Calculated properties

crystal; space group; method; result
Zn9Pd2Sc; R-3m, #166; r²SCAN; "3d-projected electron count per Sc site in the occupied bands 2.2; mean energy of the filled scandium 3d states measured from the Fermi level -2.02 eV; 4d-projected electron count per Pd site in the occupied bands 9.5; mean energy of the filled palladium 4d states measured from the Fermi level -2.82 eV; 3d-projected electron count per Zn site in the occupied bands 10; mean energy of the filled zinc 3d states measured from the Fermi level -7.86 eV"
Y3SbSe; Pnma; r²SCAN+rVV10; "4d-projected electron count per Y site in the occupied bands 2.2; mean energy of the filled yttrium 4d states measured from the Fermi level -2.21 eV; 5s-projected electron count per Sb site in the occupied bands 1.5; mean energy of the filled antimony 5s states measured from the Fermi level -9.81 eV; 5p-projected electron count per Sb site in the occupied bands 3.8; mean energy of the filled antimony 5p states measured from the Fermi level -3.06 eV"
SrCuAgSb2; I-4m2; r²SCAN+rVV10; "3d-projected electron count per Cu site in the occupied bands 9.8; mean energy of the filled copper 3d states measured from the Fermi level -3.14 eV; 4d-projected electron count per Ag site in the occupied bands 9.8; mean energy of the filled silver 4d states measured from the Fermi level -5.65 eV; 5s-projected electron count per Sb site in the occupied bands 1.7; mean energy of the filled antimony 5s states measured from the Fermi level -10.01 eV"
VMoZn4; F-43m; r²SCAN; "3d-projected electron count per V site in the occupied bands 4.1; mean energy of the filled vanadium 3d states measured from the Fermi level -1.22 eV; 4d-projected electron count per Mo site in the occupied bands 5.7; mean energy of the filled molybdenum 4d states measured from the Fermi level -1.75 eV; 3d-projected electron count per Zn site in the occupied bands 9.9; mean energy of the filled zinc 3d states measured from the Fermi level -7.51 eV"
Bi2Rh3La2; I213, #199; r²SCAN; "5d-projected electron count per La site in the occupied bands 2.0; mean energy of the filled lanthanum 5d states measured from the Fermi level -2.51 eV; 4f-projected electron count per La site in the occupied bands 0.2; mean energy of the filled lanthanum 4f states measured from the Fermi level -1.92 eV; 4d-projected electron count per Rh site in the occupied bands 8.4; mean energy of the filled rhodium 4d states measured from the Fermi level -2.31 eV"
C7H8O9PbS; P-1, #2; r²SCAN+rVV10; "6s-projected electron count per Pb site in the occupied bands 1.9; Pb 6s-band center vs. VBM (occupied states) -5.54 eV; 6p-projected electron count per Pb site in the occupied bands 0.8; Pb 6p-band center vs. VBM (occupied states) -4.11 eV; 1s-projected electron count per H site in the occupied bands 0.4; H 1s-band center vs. VBM (occupied states) -7.07 eV"
Pt3SnBi5; P2/m; r²SCAN+rVV10; "6s-projected electron count per Bi site in the occupied bands 1.8; mean energy of the filled bismuth 6s states measured from the Fermi level -11.15 eV; 6p-projected electron count per Bi site in the occupied bands 3.1; mean energy of the filled bismuth 6p states measured from the Fermi level -3.19 eV"
Ga3Pt4PdCa2; P-4m2, #115; r²SCAN; "4d-projected electron count per Pd site in the occupied bands 9.4; mean energy of the filled palladium 4d states measured from the Fermi level -2.88 eV; 5d-projected electron count per Pt site in the occupied bands 9.1; mean energy of the filled platinum 5d states measured from the Fermi level -3.54 eV; 4s-projected electron count per Ga site in the occupied bands 1.3; mean energy of the filled gallium 4s states measured from the Fermi level -6.93 eV"
Mg6NiAg2; P-62m; r²SCAN; "3d-projected electron count per Ni site in the occupied bands 9.2; mean energy of the filled nickel 3d states measured from the Fermi level -1.48 eV; 4d-projected electron count per Ag site in the occupied bands 9.9; mean energy of the filled silver 4d states measured from the Fermi level -5.33 eV"
Eu3LaSi4; Pmm2, #25; r²SCAN; "4f-projected electron count per Eu site in the occupied bands 6.8; mean energy of the filled europium 4f states measured from the Fermi level -0.40 eV; 3p-projected electron count per Si site in the occupied bands 2.8; mean energy of the filled silicon 3p states measured from the Fermi level -2.61 eV"
Ga2Zn4Ba3; C2/m, #12; r²SCAN; "5p-projected electron count per Ba site in the occupied bands 6.0; mean energy of the filled barium 5p states measured from the Fermi level -13.86 eV; 3d-projected electron count per Zn site in the occupied bands 10; mean energy of the filled zinc 3d states measured from the Fermi level -7.29 eV; 4s-projected electron count per Ga site in the occupied bands 1.7; mean energy of the filled gallium 4s states measured from the Fermi level -5.82 eV"
InMgCa; P4/nmm, #129; r²SCAN; "5s-projected electron count per In site in the occupied bands 1.6; mean energy of the filled indium 5s states measured from the Fermi level -5.37 eV; 5p-projected electron count per In site in the occupied bands 3.6; mean energy of the filled indium 5p states measured from the Fermi level -1.47 eV"
SnPdY; Pnma, #62; r²SCAN; "5p-projected electron count per Sn site in the occupied bands 3.0; mean energy of the filled tin 5p states measured from the Fermi level -2.62 eV"
ZnMgLa; Pmma, #51; r²SCAN; "5d-projected electron count per La site in the occupied bands 3.0; mean energy of the filled lanthanum 5d states measured from the Fermi level -1.57 eV; 4f-projected electron count per La site in the occupied bands 0.2; mean energy of the filled lanthanum 4f states measured from the Fermi level -0.90 eV; 3d-projected electron count per Zn site in the occupied bands 9.9; mean energy of the filled zinc 3d states measured from the Fermi level -7.26 eV"
ReNiBa2O6; Fm-3m, #225; r²SCAN+U; "5p-projected electron count per Ba site in the occupied bands 5.9; mean energy of the filled barium 5p states measured from the Fermi level -12.64 eV; 3d-projected electron count per Ni site in the occupied bands 8.1; mean energy of the filled nickel 3d states measured from the Fermi level -5.22 eV; 5d-projected electron count per Re site in the occupied bands 4.0; mean energy of the filled rhenium 5d states measured from the Fermi level -6.20 eV"
Co2AgCs3Br8; P-3m1, #164; r²SCAN+U+rVV10; "5p-projected electron count per Cs site in the occupied bands 6.0; Cs 5p-band center vs. VBM (occupied states) -7.12 eV; 4d-projected electron count per Ag site in the occupied bands 9.9; Ag 4d-band center vs. VBM (occupied states) -2.20 eV; 3d-projected electron count per Co site in the occupied bands 7.3; Co 3d-band center vs. VBM (occupied states) -3.40 eV"
Pd4CuGa; Cmmm; r²SCAN; "4p-projected electron count per Ga site in the occupied bands 2.1; mean energy of the filled gallium 4p states measured from the Fermi level -4.16 eV"
Ga2Pt9W; P4/mmm, #123; r²SCAN; "4p-projected electron count per Ga site in the occupied bands 2.1; mean energy of the filled gallium 4p states measured from the Fermi level -5.09 eV"
Cm2GeCl2; P-3m1; r²SCAN+rVV10; "Cm 6d electron count per atom (filled states) 1.8; Cm 5f electron count per atom (filled states) 7.1; center of gravity of occupied Cm 5f states relative to the valence band edge Ev -3.40 eV; 4s-projected electron count per Ge site in the occupied bands 1.3; Ge 4s-band center vs. VBM (occupied states) -7.58 eV; 4p-projected electron count per Ge site in the occupied bands 3.1"
Ga5Au3Ba2; Ibam, #72; r²SCAN; "5p-projected electron count per Ba site in the occupied bands 5.9; mean energy of the filled barium 5p states measured from the Fermi level -13.40 eV; 5d-projected electron count per Au site in the occupied bands 9.6; mean energy of the filled gold 5d states measured from the Fermi level -4.86 eV; 4s-projected electron count per Ga site in the occupied bands 1.3; mean energy of the filled gallium 4s states measured from the Fermi level -6.07 eV"
Y7SiSe5; Cmcm, #63; r²SCAN; "4d-projected electron count per Y site in the occupied bands 2.1; mean energy of the filled yttrium 4d states measured from the Fermi level -2.97 eV; 3p-projected electron count per Si site in the occupied bands 3.2; mean energy of the filled silicon 3p states measured from the Fermi level -2.22 eV; 4p-projected electron count per Se site in the occupied bands 4.6; mean energy of the filled selenium 4p states measured from the Fermi level -5.01 eV"
Sn6V6Er; P6/mmm, #191; r²SCAN; "5p-projected electron count per Sn site in the occupied bands 2.9; mean energy of the filled tin 5p states measured from the Fermi level -3.01 eV"
In3PtPd2Sc3; P-62m, #189; r²SCAN; "5s-projected electron count per In site in the occupied bands 1.2; mean energy of the filled indium 5s states measured from the Fermi level -5.94 eV; 5p-projected electron count per In site in the occupied bands 2.4; mean energy of the filled indium 5p states measured from the Fermi level -2.66 eV"
Na2PbMgF6; R3; r²SCAN; "6s-projected electron count per Pb site in the occupied bands 1.9; Pb 6s-band center vs. VBM (occupied states) -4.38 eV; 6p-projected electron count per Pb site in the occupied bands 0.7; Pb 6p-band center vs. VBM (occupied states) -3.20 eV; 2p-projected electron count per F site in the occupied bands 5.8; F 2p-band center vs. VBM (occupied states) -2.42 eV"
SnPd5Y; P4/mmm, #123; r²SCAN; "4d-projected electron count per Y site in the occupied bands 2.0; mean energy of the filled yttrium 4d states measured from the Fermi level -2.81 eV; 4d-projected electron count per Pd site in the occupied bands 9.4; mean energy of the filled palladium 4d states measured from the Fermi level -2.85 eV; 5s-projected electron count per Sn site in the occupied bands 1.3; mean energy of the filled tin 5s states measured from the Fermi level -8.05 eV"
IrNiBaP2; I-4m2, #119; r²SCAN; "3p-projected electron count per P site in the occupied bands 3.9; mean energy of the filled phosphorus 3p states measured from the Fermi level -4.59 eV"
Cd2BaGe2; I4/mmm, #139; r²SCAN; "4p-projected electron count per Ge site in the occupied bands 3.8; mean energy of the filled germanium 4p states measured from the Fermi level -2.86 eV"
Sn3MgSe4; R-3m, #166; r²SCAN+rVV10; "5s-projected electron count per Sn site in the occupied bands 1.9; mean energy of the filled tin 5s states measured from the Fermi level -6.60 eV; 5p-projected electron count per Sn site in the occupied bands 1.7; 4p-projected electron count per Se site in the occupied bands 4.7; mean energy of the filled selenium 4p states measured from the Fermi level -3.81 eV"
MnTeF2; R-3m, #166; r²SCAN+U+rVV10; "3d-projected electron count per Mn site in the occupied bands 5.1; mean energy of the filled manganese 3d states measured from the Fermi level -3.31 eV; 5s-projected electron count per Te site in the occupied bands 2.0; mean energy of the filled tellurium 5s states measured from the Fermi level -10.80 eV; 5p-projected electron count per Te site in the occupied bands 3.9; mean energy of the filled tellurium 5p states measured from the Fermi level -2.19 eV"
La6PdZn5; Cmmm; r²SCAN; "3d-projected electron count per Zn site in the occupied bands 9.9; mean energy of the filled zinc 3d states measured from the Fermi level -7.21 eV"
CuAgRb2Br4Cl2; I4/mmm, #139; r²SCAN+U+rVV10; "4p-projected electron count per Rb site in the occupied bands 6.0; mean energy of the filled rubidium 4p states measured from the Fermi level -9.76 eV; 4d-projected electron count per Ag site in the occupied bands 9.6; mean energy of the filled silver 4d states measured from the Fermi level -3.77 eV; 3d-projected electron count per Cu site in the occupied bands 9.6; mean energy of the filled copper 3d states measured from the Fermi level -3.32 eV"
PbNaCsO3; Cmcm, #63; r²SCAN; "5p-projected electron count per Cs site in the occupied bands 5.9; Cs 5p-band center vs. VBM (occupied states) -6.96 eV; 6s-projected electron count per Pb site in the occupied bands 1.0; Pb 6s-band center vs. VBM (occupied states) -6.55 eV; 6p-projected electron count per Pb site in the occupied bands 1.0; Pb 6p-band center vs. VBM (occupied states) -2.72 eV"